Calculated properties

PtNi4Ti (F-43m)
functional: EAM (force field)
unit cell volume: 295.0 Å³
number of atoms in the cell: 24
volume per atom: 12.29 Å³

Co2ErLuC4 (Pmc21)
functional: PBE
unit cell volume (16 atoms): 165.4 Å³

Ca2Pt2Cd (C2/m)
functional: PBEsol
unit cell volume (Z = 2): 217.4 Å³
volume per atom: 21.74 Å³

CmAu2Ge2 (P21/m)
functional: r2SCAN
unit cell volume (10 atoms): 204.0 Å³

Nb4AsP3 (Cm)
functional: LDA
unit cell volume: 251.0 Å³
number of atoms in the cell: 16

Mg2CaNSb (P4/mmm)
functional: AM05
unit cell volume: 92.78 Å³
number of formula units Z: 1

RuFe2CrTa2 (C2/m)
functional: r2SCAN
remark: doubtful
unit cell volume: 169.9 Å³
number of formula units Z: 2

mercury(II) telluride (I-4m2)
functional: PET-OMat-S (machine-learned potential)
unit cell volume (Z = 2): 114.8 Å³

TiCu6Be6 (Immm)
functional: r2SCAN
unit cell volume (Z = 2): 262.9 Å³

Rb2Cs2IBr3 (Cm)
functional: r2SCAN
unit cell volume: 756.0 Å³
number of formula units Z: 2

magnesium dibromide (P-3m1)
functional: PBE0
unit cell volume (3 atoms): 92.01 Å³
volume per atom: 30.67 Å³

ordered In0.5Ga0.5As (Pmc21)
functional: r2SCAN+rVV10
unit cell volume: 201.5 Å³
number of atoms in the cell: 8